Computed values

formula, symmetry, functional, result
monoclinic VTe2, C2/m, DFT (r2SCAN), mean field temperature 612 K; Curie Weiss temperature 611 K; magnon bandwidth 387 meV
Mn(SeO4)2, C2/m, r2SCAN+rVV10, mean field temperature 31 K; Curie Weiss temperature -31 K; magnon bandwidth 5.4 meV; fastest magnon speed 3.8 km/s; slowest magnon speed 0.45 km/s
Ca6Rh5O15, R32, DFT (r2SCAN), mean field temperature 240 K; Curie Weiss temperature 152 K
TiVS2, Pmma, DFT (r2SCAN), mean field temperature 805 K; magnon bandwidth 358 meV; fastest magnon speed 130 km/s
VMoTe4, Cm, DFT (r2SCAN), mean field temperature 136 K; Curie Weiss temperature 54 K; magnon bandwidth 168 meV
VS2, P63mc, DFT (r2SCAN), mean field temperature 550 K; Curie Weiss temperature 550 K; magnon bandwidth 438 meV
MoPd12Ga3, P4/mmm, DFT (r2SCAN), mean field temperature 98 K; Curie Weiss temperature 98 K; magnon bandwidth 207 meV
LaMnInTe3, Cmcm, DFT (r2SCAN), mean field temperature 140 K; Curie Weiss temperature -193 K
KFeH4P4O14, P-1, r2SCAN+U+rVV10, mean field temperature 8.0 K; Curie Weiss temperature -8.0 K; magnon bandwidth 0.83 meV; fastest magnon speed 0.62 km/s
V3CoNi4, I4/mmm, DFT (r2SCAN), mean field temperature 340 K
Li4MnPdO6, C2, r2SCAN+U, mean field temperature 12 K; Curie Weiss temperature 12 K
SrMn2S4, Fdd2, DFT (r2SCAN), mean field temperature 193 K; Curie Weiss temperature -261 K; magnon bandwidth 26 meV; fastest magnon speed 9.6 km/s
Sc4ZrAl2, R-3m, DFT (r2SCAN), mean field temperature 105 K; Curie Weiss temperature 39 K; magnon bandwidth 233 meV
La2Rh3IrSb4, P-4m2, DFT (r2SCAN), mean field temperature 212 K; Curie Weiss temperature 208 K
ZrFeNiSi2, I-4m2, DFT (r2SCAN), mean field temperature 184 K; Curie Weiss temperature -307 K; magnon bandwidth 126 meV; fastest magnon speed 62 km/s
La3FeGaS7, P63, DFT (r2SCAN), mean field temperature 334 K; Curie Weiss temperature -337 K; magnon bandwidth 44 meV